Task: estimate the rev-vdW-DF2 result for TlSbO2 (space group P4mm).
Answer: unit cell volume (Z = 1) 76.64 Å³

Q: What does rev-vdW-DF2 give for ScTe₃ (space group #11)?
A: The unit cell volume is 223.8 Å³ and the number of atoms in the cell is 8.

Task: estimate the r²SCAN result for Ca2IrH6 (space group P-3m1).
Answer: unit cell volume 96.57 Å³, number of atoms in the cell 9 and volume per atom 10.73 Å³

Q: What does r²SCAN give for Ca2PtAs2 (space group C2/m)?
A: The unit cell volume (Z = 4) is 450.2 Å³ and the volume per atom is 22.51 Å³.

Q: What does GGA-PBEsol give for YBS₃ (space group #12)?
A: The unit cell volume is 350.7 Å³, the number of formula units Z is 4 and the volume per atom is 17.53 Å³.

Task: estimate the GGA-PBE result for sulvanite-type copper tantalum sulfide (space group #215).
Answer: unit cell volume (Z = 1) 171.5 Å³

Q: What does r²SCAN give for ScNb₆Sn₅ (space group #166)?
A: The unit cell volume (hexagonal axes) is 1485 Å³, the number of atoms in the cell is 72 and the volume per atom is 20.62 Å³.

Q: What does MACE-MPA-0 (machine-learned potential) give for Hf₇ZrC₂N₂ (space group #5)?
A: The unit cell volume is 384.0 Å³, the number of atoms in the cell is 24 and the volume per atom is 16.00 Å³.

Q: What does r²SCAN give for BaScAgTe₂Se (space group #63)?
A: The unit cell volume (Z = 4) is 696.3 Å³.

Task: estimate the GGA-PBEsol result for Cd₄TeSe₃ (space group #221).
Answer: unit cell volume (8 atoms) 188.9 Å³ and volume per atom 23.61 Å³

Q: What does PET-OMat-S (machine-learned potential) give for erbium monosulfide (ErS) (space group #216)?
A: The unit cell volume is 222.6 Å³ and the number of atoms in the cell is 8.

Q: What does GGA-PBEsol give for cesium auride (CsAu) (space group #225)?
A: The unit cell volume (Z = 4) is 358.8 Å³ and the volume per atom is 44.85 Å³.

Task: estimate the r²SCAN result for LuMn₂O₅ (space group #55).
Answer: unit cell volume (32 atoms) 338.2 Å³

Q: What does r2SCAN+rVV10 give for Pt2Sb3Te (space group Pc)?
A: The unit cell volume (12 atoms) is 277.7 Å³.

Task: estimate the r²SCAN result for SrCu3Ru4O12 (space group Im-3).
Answer: unit cell volume (Z = 2) 412.4 Å³ and volume per atom 10.31 Å³

Task: estimate the r2SCAN+rVV10 result for Rb2Pb2O3 (space group R32).
Answer: unit cell volume (hexagonal axes) 500.0 Å³, number of atoms in the cell 21 and volume per atom 23.81 Å³

Q: What does vdW-DF-cx give for BaHSCl (space group C2/m)?
A: The unit cell volume is 434.1 Å³, the number of formula units Z is 4 and the volume per atom is 27.13 Å³.

Q: What does GGA-PBEsol give for Sc₄AsSeS₂ (space group #65)?
A: The unit cell volume is 296.6 Å³ and the number of formula units Z is 2.

Q: What does GGA-PBEsol give for Sn₃Ge₇Pb₆ (space group #160)?
A: The unit cell volume (hexagonal axes) is 1518 Å³, the number of formula units Z is 3 and the volume per atom is 31.63 Å³.

Task: estimate the r²SCAN result for BaCaTi₂O₆ (space group #38).
Answer: unit cell volume (20 atoms) 254.6 Å³

Q: What does PW91 give for zincblende SiGe?
A: The unit cell volume is 180.2 Å³ and the number of formula units Z is 4.

Task: estimate the vdW-DF3-opt2 result for YPd₂Al₃ (space group #191).
Answer: unit cell volume (Z = 1) 104.4 Å³

Q: What does OFR2 give for SrRuPb₂O₆ (space group #148)?
A: The unit cell volume (hexagonal axes, Z = 3) is 438.2 Å³.

Q: What does r²SCAN give for AgCrTiS₄ (space group #10)?
A: The unit cell volume is 133.4 Å³ and the number of formula units Z is 1.